DFT results

With r²SCAN, we obtain for SrMoO3(SeO3) [P-1] an E_above_hull of 0.0 meV per atom, a cohesive energy per atom of 5.10 eV per atom and a theoretical density of 4.59 g/cc.

Calculations on Cs5PaS5 [C2] with r²SCAN+rVV10 yield a band center ε_3p − E_VBM of occupied S states of -1.03 eV.

Calculations on P substituting for O (PO) in wurtzite BeO [#186] (6.25% P doping) with TPSS yield a total spin moment m_s of the cell of 1 μ_B and a maximum local spin moment of 0.338 μ_B.

With r²SCAN, we obtain for Ca2 Mo1 O5 [#5] a K/G of 2.58, a longitudinal sound velocity of 5.86 km s⁻¹, a transverse sound velocity of 2.96 km s⁻¹, a mean acoustic wave velocity of 3.32 km s⁻¹, a θ_Debye of 401 K and a minimum lattice thermal conductivity κ_min of 1.1 W m-1 K-1.

With r²SCAN+U+rVV10, we obtain for Br6 Mn1 Rb1 Tl2 [#1] an E_above_hull of 95 meV per atom, a theoretical density of 5.19 g/cc and a ΔE_f with SOC of -1.079 eV per atom.

With HSE06+SOC, we obtain for n-type conduction in Cu2 Ge1 S4 Sr1 [#154] a Seebeck coefficient S at T = 600 K and doping concentration 1e+18 cm⁻³ of -601 μV/K, a Seebeck coefficient S at T = 600 K and doping concentration 1e+19 cm⁻³ of -403 μV/K, a Seebeck coefficient S at T = 600 K and doping concentration 1e+20 cm⁻³ of -213 μV/K and a Seebeck coefficient S at T = 600 K and doping concentration 1e+21 cm⁻³ of -66 μV/K.

With r²SCAN, we obtain for C3 Mg2 [#12] (at a temperature of 300 K) an ω at 50% κ_ph accumulation of 132 cm⁻¹ and an ω at 90% κ_ph accumulation of 303 cm⁻¹.

With r²SCAN+SOC, we obtain for Ce1 Cs2 I6 [#225] a valence-band spin-splitting energy of 0.00 meV, a linear spin-splitting coefficient for holes of 0.00 eV Å, a magnitude of the conduction-band spin splitting of 0.00 meV and a conduction band spin splitting parameter α_c of 0.00 eV Å.

Calculations on Cl1 Li1 Na2 O1 [#123] with HSE06 yield a calculated band gap of 4.5 eV.

Calculations on amorphous Sn36In35Zr17Zn12 oxide with r²SCAN+rVV10 (remark: a learned potential made the glass) yield a Cahill-Watson-Pohl minimum thermal conductivity at T = 300 K of 0.94 W m-1 K-1, a high-T Cahill-Watson-Pohl minimum thermal conductivity of 1.1 W m-1 K-1, a longitudinal speed of sound of 5.14 km s⁻¹ and a transverse acoustic velocity of 2.60 km s⁻¹.

With r²SCAN, we obtain for α-MnS (at a temperature of 300 K) (remark: These force constants put the top of the spectrum at 303 cm⁻¹, where frozen waves give 320, so the fit is doubtful) an ω at 50% κ_ph accumulation of 49 cm⁻¹ and an ω at 90% κ_ph accumulation of 171 cm⁻¹.

With r²SCAN, we obtain for Ag1 Ni2 S4 V1 [#111] a magnetic moment of 0.0 μB/atom.